Simulation summary

Ti3Nb2Mo (P21/m, no. 11) | isotropic Eliashberg theory in r2SCAN | isotropic Eliashberg T_c (r2SCAN) 6.8 K